According to PET-OMAD-S+D3(BJ) (machine-learned potential), gold indium chloride (AuInCl4) (No. 12) has a unit cell volume of 285.0 Å³ and a number of atoms in the cell of 12.